| Crystal | Symmetry | Functional | Result |
|---|---|---|---|
| Rb2SnAs2 | Ibam | r2SCAN+rVV10 | average on-site harmonic force constant for rubidium 24 N/m; average on-site harmonic force constant for tin 166 N/m; average on-site harmonic force constant for arsenic 92 N/m |
| SrMg2Sb2 | P-3m1 | r2SCAN+rVV10 | average on-site harmonic force constant for strontium 59 N/m; average on-site harmonic force constant for magnesium 70 N/m; average on-site harmonic force constant for antimony 97 N/m |